InAu₂Mg₃Ge₃ (Cm, #8) by MACE-MPA-0 (machine-learned potential) → unit cell volume (Z = 2) 374.6 Å³
As₂Te₂Se (P2₁/m, #11) by DFT (PBEsol) → unit cell volume (Z = 2) 271.7 Å³
SnCdK₂TeSeS₂ (Cm, #8) by r2SCANh → unit cell volume 468.2 Å³, number of formula units Z 2, volume per atom 29.26 Å³
Mo₃C₂H (P-62m, #189) by DFT (r2SCAN) → volume of the unit cell 61.74 Å³, number of atoms in the cell 6
Sn₅Pr₃ (Cmcm, #63) by DFT (r2SCAN) → unit-cell volume (Z = 4) 909.8 Å³
AgBaAs (I4₁md, #109) by r2SCAN+rVV10 → volume of the conventional unit cell 328.9 Å³, number of formula units Z 4, volume per atom 27.41 Å³
Al₃W (Pm-3m, #221) by r2SCAN+SOC → volume of the unit cell (4 atoms) 59.79 Å³
In₃Pd₂Y₁₂ (I4/mmm, #139) by DFT (r2SCAN) → cell volume V (Z = 2) 973.4 Å³